First-principles data

1. Ti5Mn6Ge7O30 [No. 2]: r2SCAN+U shear modulus 61 GPa, Young's modulus 160 GPa
2. strontium gallate [No. 14], Cl-for-O substitution, atomic position 4e: 0.19, 0.72, 0.42: r2SCAN with HSE06 band edges (remark: further charges may be stable) unpaired electrons (charge +1) 0.00, unpaired electrons (charge 0) 1
3. β-brass (CuZn) [Pm-3m], dilute Zr solute: r²SCAN (remark: it replaces Zn) heat of solution at saturation 1.43 eV, change of volume 11.3 Å³ per solute atom
4. BaSrAl4O8 [Imm2]: r²SCAN elastic constant (C11) 153 GPa, elastic constant (C12) 52.7 GPa, elastic constant (C13) 44.7 GPa, elastic constant (C22) 193 GPa, elastic constant (C23) 68.4 GPa, elastic constant (C33) 151 GPa